Computed values

## LiAcSi (P63/mmc)
r²SCAN results
(ρλ)_max (worst transport axis): 134 ×10⁻¹⁶ Ω m²

## Sc3Mg3In2 (Pmmm, no. 47)
r²SCAN results
(ρλ)_max (worst transport axis): 20.8 ×10⁻¹⁶ Ω m²
spin polarisation of the current: -13 %

## famatinite-type Cu3AsSe4
r²SCAN results
(ρλ)_max (worst transport axis): 59.0 ×10⁻¹⁶ Ω m²

## AgAu2Zn5 (I4/mmm, no. 139)
r²SCAN results
(ρλ)_max (worst transport axis): 11.0 ×10⁻¹⁶ Ω m²

## Mg3Zn4Al2 (C2/m, no. 12)
r²SCAN results
(ρλ)_max (worst transport axis): 11.5 ×10⁻¹⁶ Ω m²

## RhIr (P4/mmm)
r²SCAN results
(ρλ)_max (worst transport axis): 3.91 ×10⁻¹⁶ Ω m²

## MgIr2B2 (Fddd, no. 70)
r²SCAN results
(ρλ)_max (worst transport axis): 202 ×10⁻¹⁶ Ω m²

## HfNbSn (I4/mmm, no. 139)
r²SCAN results
(ρλ)_max (worst transport axis): 19.6 ×10⁻¹⁶ Ω m²